1. Cu16Hg8AuSi7Te24S8 in P1: r2SCAN+rVV10 volume of the conventional unit cell 1620 Å³, number of formula units Z 1
2. Fe6Co3Ni in Amm2: SOGGA volume of the conventional unit cell (20 atoms) 216.7 Å³, volume per atom 10.84 Å³
3. In3Se2S in Cm: PBEsol+D3 volume of the conventional unit cell (24 atoms) 658.6 Å³, volume per atom 27.44 Å³
4. NaIn(TeO3)2 in Pbca: vdW-DF-cx volume of the conventional unit cell 1187 Å³, number of formula units Z 8
5. Li4InSbO6 in C2: DFT-r2SCAN volume of the conventional unit cell (Z = 2) 240.5 Å³
6. AuLi2 in Immm: optB88-vdW (remark: doubtful: it relaxed to a cell whose proportions differ from the given one's by over 8%) volume of the conventional unit cell (6 atoms) 91.39 Å³
7. Ag2ZnSiTe4 in I-4: DFT-PBEsol volume of the conventional unit cell (16 atoms) 463.0 Å³
8. LiAg2InCl6 in R3: DFT-r2SCAN volume of the conventional unit cell (hexagonal axes) 676.7 Å³, number of formula units Z 3